Calculated properties

- Li₂Pt₃Cd₇ [P3̄m1, #164]: r²SCAN cell volume V (12 atoms) 211.1 Å³
- Ru₂Co [P6̄2m, #189]: DFT-LDA cell volume V (Z = 2) 72.16 Å³
- CoP3O9 [P-1]: r2SCAN+U cell volume V (52 atoms) 675.5 Å³
- PbGe7 [I-42m]: PET-OMat-S (machine-learned potential) cell volume V 417.9 Å³, number of atoms in the cell 16
- FeVSiO₅ [C2/c, #15]: r2SCAN+U cell volume V 359.4 Å³, number of atoms in the cell 32
- SrTiC [P4/nmm, #129]: r²SCAN cell volume V (6 atoms) 133.7 Å³
- InAl₃Sb₂As₂ [R3m, #160]: PBEsol0 cell volume V (hexagonal axes) 639.9 Å³, number of formula units Z 3, volume per atom 26.66 Å³
- Ta₂TiRh₉ [P3̄m1, #164]: GGA-PBEsol cell volume V (Z = 1) 168.7 Å³, volume per atom 14.06 Å³
- Heusler Pd₂HfSn: GGA-PBEsol cell volume V 277.3 Å³, number of formula units Z 4
- Na2Ni3O6 [C2/m]: r²SCAN cell volume V 227.3 Å³, number of formula units Z 2
- Y2MgIr4Sn3 [P-4m2]: r²SCAN cell volume V 205.2 Å³, number of atoms in the cell 10
- CsErS₂ [R3̄m, #166]: r²SCAN cell volume V (hexagonal axes) 344.5 Å³, number of formula units Z 3, volume per atom 28.71 Å³
- Hf₆Ge₇Se₇ [Amm2, #38]: r²SCAN cell volume V 784.8 Å³, number of atoms in the cell 40
- TaVF₇ [Cmcm, #63]: r2SCAN+U cell volume V (Z = 4) 497.5 Å³
- AuInSn₂ [P6̄m2, #187]: WC cell volume V 203.3 Å³, number of atoms in the cell 8
- rocksalt VN [Fm3̄m, #225]: GGA-PBE cell volume V 69.75 Å³, number of formula units Z 4
- InGa₄N₃Sb₂ [R3m, #160]: r²SCAN cell volume V (hexagonal axes, 30 atoms) 528.7 Å³, volume per atom 17.62 Å³
- Ba₂PdH₆ [Cmce, #64]: r²SCAN cell volume V (Z = 4) 518.8 Å³, volume per atom 14.41 Å³
- Hf₂CuBi₂ [I4/mmm, #139]: r2SCAN+rVV10 cell volume V 235.8 Å³, number of formula units Z 2
- TcGa₂Sn [P2₁/c, #14]: r2SCAN+rVV10 cell volume V (16 atoms) 312.2 Å³, volume per atom 19.51 Å³
- CaAg₂In [I4/mmm, #139]: HISS cell volume V 175.7 Å³, number of atoms in the cell 8
- Y(OH)₂Br [P2₁/m, #11]: rev-vdW-DF2 cell volume V (Z = 2) 151.9 Å³
- TaNbN₂ [Pmm2, #25]: r2SCAN+SOC cell volume V 43.25 Å³, number of formula units Z 1
- SrCaTc₂O₆ [Pmc2₁, #26]: r²SCAN cell volume V 240.2 Å³, number of atoms in the cell 20